Simulation summary

We ran r2SCAN on Cu 2p core electrons in BaCu2Si2O7 (Pnma, orthorhombic) (reference: copper, in space group 225) (remark: Divalent Cu's line probably comes out about 2 eV too low, so even the shift's sign may be wrong) and found that its initial-state contribution to the core-level shift is -0.65 eV.